Sc7In8HfSe16 (C2/m)
functional: HSEsol
cell volume: 1586 Å³
number of formula units Z: 2